Calculations on Y5Al2Sb2 (space group Cmce) with r2SCAN+rVV10 yield a net spin magnetisation including spin-orbit coupling of 0.86 μB per formula unit.
With r2SCAN meta-GGA, we obtain for ZrNb2Si2 (space group P4/mbm) an interband contribution to ε2 at 3 eV of 17 and an interband contribution to ε2 at 5 eV of 11.
With HSE06+D3, we obtain for AgGaP2Se5S (space group P1) (remark: without LO-TO splitting) a highest Γ-point phonon frequency of 548 cm^-1.
With r2SCAN with spin–orbit coupling, we obtain for Mg3PN (space group P4/mbm) a Seebeck coefficient S (undoped, DOS scattering, 900 K) of -742 μV/K.